Q: What does r²SCAN with HSE06 band edges give for a Zn-on-Al antisite in La₃ZnAlS₇ in P6₃ (Δμ at the growth limit of lowest defect ΔHf) (remark: further charges may be stable)?
A: The formation energy with the Fermi level at midgap is 0.41 eV.

Task: estimate the r²SCAN+rVV10 with HSE06 band edges result for a F atom occupying a S lattice site in Ag₃NbSe₂S₂ in Cmm2 (Δμ at the growth limit of lowest defect ΔHf).
Answer: formation energy with the Fermi level at midgap 2.32 eV

Task: estimate the r²SCAN with HSE06 band edges result for an Al atom occupying a Si lattice site in tricadmium silicate in P4/nmm (Δμ at the growth limit of lowest defect ΔHf) (remark: further charges may be stable).
Answer: formation energy with the Fermi level at midgap 1.38 eV

Q: What does r²SCAN+rVV10 with HSE06 band edges give for Sn vacancy in chalcopyrite MgSnAs2 in I-42d (in the growth that favours it most) (remark: further charges may be stable)?
A: The formation energy with the Fermi level at midgap is 2.07 eV.

Task: estimate the r²SCAN with HSE06 band edges result for a Co atom occupying a Hf lattice site in CuInHfS₄ in Imma (Δμ at the growth limit of lowest defect ΔHf).
Answer: formation energy with the Fermi level at midgap 0.95 eV

Q: What does r²SCAN+rVV10 with HSE06 band edges give for Al vacancy in MgInAlTe4 in I-4 (in the growth that favours it most)?
A: The formation energy with the Fermi level at midgap is 1.97 eV.

Q: What does r²SCAN with HSE06 band edges give for H in an interstitial position in cation-ordered rock-salt lithium orthoniobate (Δμ at the growth limit of lowest defect ΔHf) (remark: further charges may be stable)?
A: The formation energy with the Fermi level at midgap is 0.64 eV.

Task: estimate the r²SCAN with HSE06 band edges result for an Y vacancy in yttrium(III) sulfide in Pnma (growth environment most conducive to this defect, lattice site 4c (0.19, 0.25, 0.5)) (remark: further charges may be stable).
Answer: formation energy with the Fermi level at midgap 2.07 eV

Q: What does r²SCAN with HSE06 band edges give for an Y atom occupying an Al lattice site in w-aluminum nitride (Δμ at the growth limit of lowest defect ΔHf)?
A: The formation energy with the Fermi level at midgap is 2.13 eV.

Task: estimate the r²SCAN+rVV10 with HSE06 band edges result for an Al atom occupying a Si lattice site in GeSiSe₃ in C2/m (Δμ at the growth limit of lowest defect ΔHf) (remark: further charges may be stable).
Answer: formation energy with the Fermi level at midgap -0.19 eV

Task: estimate the r²SCAN+rVV10 with HSE06 band edges result for a N atom occupying a Te lattice site in 3R-molybdenum ditelluride in R3m (Wyckoff site 3a, (x, y, z) = (0, 0, 0.25), atomic chemical potentials minimizing the defect formation energy).
Answer: formation energy with the Fermi level at midgap 1.36 eV

Task: estimate the r²SCAN+rVV10 with HSE06 band edges result for a Br atom occupying a Se lattice site in Mg₂TeSe in P3m1 (Δμ at the growth limit of lowest defect ΔHf) (remark: further charges may be stable).
Answer: formation energy with the Fermi level at midgap 0.01 eV